Simulation summary

[Boltzmann equation in the hybrid HSE06] BaRb5CsSi8O20 (Pm, #6), temperature: 300: mean lattice thermal conductivity at 300 K by the Boltzmann equation in HSE06 = 0.47 W/(m K), lattice thermal conductivity in its worst direction at 300 K by the Boltzmann equation in HSE06 = 0.43 W/(m K), ratio of the best direction's lattice thermal conductivity to the worst's at 300 K by the Boltzmann equation in HSE06 = 1.21, mean width of the phonons, as a share of their frequency, at 300 K by the Boltzmann equation in HSE06 = 7.80 %, share of the lattice thermal conductivity that is tunnelling between modes at 300 K by the Boltzmann equation in HSE06 = 64.00 %
[r2SCAN] Ba2Mg17 (R-3m): mean on site force constant (Ba) = 50 N/m, mean on site force constant (Mg) = 47 N/m
[r2SCAN+rVV10] ZrYSb (P4/nmm, #129): magnetisation = 0.079 T, spin polarisation at Fermi level = -24 %
[r2SCAN+rVV10] PbSe(110) on top of TaRuSb(110): work of separation = 1.96 J/m², shortest distance across = 2.55 Å
[r2SCAN] Sn3NiSc (Cmmm, #65): unscreened plasma energy of free electrons = 3.53 eV, least unscreened plasma energy over polarisations = 1.82 eV, lowest plasmon = 14.03 eV, plasmonic quality −ε1/ε2 at 633 nm = 0.01, sunlight absorbed by an opaque piece = 42 %, daylight through a 10 nm film = 20 %
[r2SCAN] Ga5Ag3 (Pmm2, #25): width of hyperbolic range = 0.00 eV, mean interband ε2 from 800 to 2500 nm = 84
[r2SCAN+U] AlMnYO5 (Pbam, #55): shear modulus = 108 GPa, Young's modulus = 274 GPa, Poisson ratio = 0.27, density = 4.95 g/cm³, hydrostatic bulk modulus = 193 GPa, universal anisotropy index = 0.23
[r2SCAN] Ga7Y2 (P-3m1, #164): unscreened plasma energy of free electrons = 4.85 eV, least unscreened plasma energy over polarisations = 4.11 eV, lowest plasmon = 14.17 eV, plasmonic quality −ε1/ε2 at 633 nm = 0.26, sunlight absorbed by an opaque piece = 31 %, daylight through a 10 nm film = 14 %
[HSE06] ZnGa2Se2S2 (P1): calculated band gap = 2.89 eV
[HSE06] Sn_Si substitutional defect at the interface of beta-Si3N4 on Si(111), 1.95×10¹⁴ per cm² (remark: a nearly equal site gives another shift; an idealized interface; this method failed its lab check): segregation energy (from the interior of Si) = -0.42 eV, segregation energy (from the interior of β-Si3N4) = -3.78 eV, partition energy (inside β-Si3N4 less inside Si) = 3.36 eV, potential step from the dopant (rise of Si3N4's bands against Si's) = 0.00 eV
[HSE06] AlMn3Mg2S8 (C2/m, #12): calculated band gap = 0.00 eV
[r2SCAN] Al4GaCu3La2 (P-4m2, #115): unscreened plasma energy of free electrons = 4.65 eV, least unscreened plasma energy over polarisations = 3.65 eV, lowest plasmon = 13.37 eV, sunlight absorbed by an opaque piece = 41 %, daylight through a 10 nm film = 24 %, width of hyperbolic range = 0.00 eV
[r2SCAN+U] Mn3FeP6O24 (R3, #146): formation energy = -2.02 eV per atom
[r2SCAN+U] WCoZn2O6 (R3, #146): elastic constant (C11) = 279 GPa, elastic constant (C12) = 140 GPa, elastic constant (C13) = 102 GPa, elastic constant (C33) = 239 GPa, elastic constant (C44) = 58.1 GPa, elastic constant (C14) = 8.6 GPa
[r2SCAN+rVV10] C12H10CoN4O6V2 (P-1, #2): mean spins with what they induce (Co) = 3 μB
[r2SCAN] Ga9Ni4Ti11 (Cmmm, #65): mean Bader basin volume (Ti) = 11.3 Å³, mean Bader basin volume (Ni) = 15.8 Å³, mean Bader basin volume (Ga) = 18.7 Å³